{"compound": "Pt-Fe-Zn compound Pt4FeZn3", "space_group": "I4/mmm", "method": "PBEsol", "volume of the conventional unit cell (16 atoms) [Å³]": 222.7}
{"compound": "barium vanadium chromium oxide Ba5V2Cr3O14", "space_group": "P3m1", "method": "PBE+U", "volume of the conventional unit cell (Z = 1) [Å³]": 357.8}
{"compound": "strontium iridium tin germanide SrIrSn2Ge", "space_group": "I4mm", "method": "r2SCAN", "volume of the conventional unit cell [Å³]": 239.1, "number of formula units Z": 2}
{"compound": "scandium indium oxide ScInO3", "space_group": "R3c", "method": "r2SCAN", "volume of the conventional unit cell (hexagonal axes) [Å³]": 369.6, "number of atoms in the cell": 30, "volume per atom [Å³]": 12.32}